DFT results

MgZn2Se2S (Cm, No. 8) | PBEsol | median energy of the optical transitions: 5.626 eV
Sn3PbO8 (Pm) | LDA | median energy of the optical transitions: 6.302 eV
Al2SbAs (Cmmm), 3 + 3 superlattice | PBEsol+D3(BJ) | median energy of the optical transitions: 3.792 eV
CdGa2Te4 (P-42m) | r²SCAN | median energy of the optical transitions: 4.194 eV
BeAg2GeS4 (I-4, No. 82) | r²SCAN | median energy of the optical transitions: 5.999 eV
BN (F-43m), +2.4% shear strain between [110] and [001] | PBEsol | median energy of the optical transitions: 12.16 eV | energy relative to the unstrained cell: 4.820 meV/atom | shear stress: 10.96 GPa
TiGeO4 (I-4), on the lattice of SiGeO4 | optPBE-vdW | median energy of the optical transitions: 7.652 eV